Calculations on romarchite (tin monoxide) with DFT-LDA yield a unit cell volume (Z = 2) of 67.83 Å³ and a volume per atom of 16.96 Å³. With SevenNet-l3i5 (machine-learned potential), we obtain for half-Heusler VFeSb a unit cell volume (Z = 4) of 193.8 Å³. Calculations on Hf₂MnRh (space group P4/mmm) with PET-OMat-S (machine-learned potential) yield a unit cell volume of 65.81 Å³ and a number of atoms in the cell of 4. With r2SCAN+rVV10, we obtain for Li₂PdPt (space group Pnma) a unit cell volume of 215.4 Å³ and a number of atoms in the cell of 16. Calculations on (H3O)SO3F (space group Pnma) with r2SCAN+rVV10 yield a unit cell volume of 351.7 Å³ and a number of formula units Z of 4. With DFT (PBE), we obtain for Ga2AlNP2 (space group Imm2) a unit cell volume (12 atoms) of 205.5 Å³. Calculations on SnSi₂ (space group I4₁/amd) with PW91 yield a unit cell volume (12 atoms) of 243.1 Å³ and a volume per atom of 20.26 Å³. With PET-MAD-S 1.6 (machine-learned potential), we obtain for Ga3Al2PAs4 (space group Cm) a unit cell volume (20 atoms) of 446.6 Å³. Calculations on Ba3AsI3 (space group Pmmm) with DFT (r2SCAN) yield a unit cell volume (Z = 1) of 327.7 Å³. With DFT (PBE), we obtain for Li2MgTiO4 (space group I-4m2) a unit cell volume of 146.7 Å³ and a number of formula units Z of 2. Calculations on TaTe4 (space group P4/mcc) with DFT (PBEsol) yield a unit cell volume of 285.1 Å³ and a number of formula units Z of 2. Calculations on ZnGe₃As₂ (space group I4̄m2) with hybrid DFT (HSE06) yield a unit cell volume (12 atoms) of 274.7 Å³ and a volume per atom of 22.89 Å³. Calculations on rock-salt BaO (space group Fm-3m) with DFT (r2SCAN) yield a unit cell volume (Z = 4) of 170.3 Å³. With DFT (r2SCAN), we obtain for ScMoC₂ (space group P6₃/mmc) a unit cell volume of 177.1 Å³ and a number of atoms in the cell of 16. Calculations on MoIr (space group Cmmm) with PET-MAD-S 1.6 (machine-learned potential) yield a unit cell volume (8 atoms) of 119.7 Å³ and a volume per atom of 14.96 Å³. With MACE-MPA-0 (machine-learned potential), we obtain for Hg₂Sn₂STe₃ (space group Pmmm) a unit cell volume of 234.5 Å³, a number of formula units Z of 1 and a volume per atom of 29.31 Å³. Calculations on CsRbInBr5 (space group Pmmm) with PBEsol+D3(BJ) yield a unit cell volume of 290.4 Å³ and a number of formula units Z of 1. Calculations on CsSnF3 (space group Pm-3m) with DFT-LDA yield a unit cell volume (5 atoms) of 99.82 Å³. Calculations on Cs2ZnPbCl6 (space group Fm-3m) with hybrid DFT (HSE06) yield a unit cell volume of 1222 Å³ and a number of atoms in the cell of 40. With r2SCAN+rVV10, we obtain for Y₄CI₅ (space group C2/m) a unit cell volume (20 atoms) of 610.6 Å³. Calculations on Y₄ZrN₅ (space group I4/m) with BEEF-vdW yield a unit cell volume of 282.9 Å³ and a number of formula units Z of 2. With r2SCAN+SOC, we obtain for Zr₂S (space group P6₃/mmc) a unit cell volume of 122.6 Å³, a number of atoms in the cell of 6 and a volume per atom of 20.44 Å³. With DFT (PBE), we obtain for GaYSb₂ (space group P3m1) a unit cell volume (Z = 1) of 144.8 Å³ and a volume per atom of 36.19 Å³. Calculations on TiSiC₂ (space group P6₃mc) with DFT (PBE) yield a unit cell volume of 94.71 Å³ and a number of formula units Z of 2. Calculations on RbCdSbBr₆ (space group P312) with r2SCAN+rVV10 yield a unit cell volume (9 atoms) of 327.8 Å³. Calculations on Sr5Hg7Ti12O36 (space group Immm) with DFT (r2SCAN) yield a unit cell volume of 1388 Å³ and a number of atoms in the cell of 120. With MACE-MPA-0 (machine-learned potential), we obtain for ZrSnO4 (space group Pmma) a unit cell volume of 311.5 Å³, a number of atoms in the cell of 24 and a volume per atom of 12.98 Å³. Calculations on Au₄Al₅In₃ (space group P4̄2m) with PET-OMat-S (machine-learned potential) yield a unit cell volume (12 atoms) of 248.0 Å³. Calculations on Mn₂GeO₄ (manganese orthogermanate) (space group I4̄2m) with r2SCAN+U yield a unit cell volume (Z = 2) of 202.9 Å³. With DFT-LDA, we obtain for LaAuSb₂ (space group P4/nmm) a unit cell volume (Z = 2) of 198.4 Å³ and a volume per atom of 24.80 Å³. With PET-OMat-S (machine-learned potential), we obtain for TaW₂ (space group Fmmm) a unit cell volume (12 atoms) of 201.1 Å³ and a volume per atom of 16.76 Å³. With DFT (PBEsol), we obtain for Cu2InAuSn2 (space group P-4m2) a unit cell volume of 118.2 Å³ and a number of formula units Z of 1.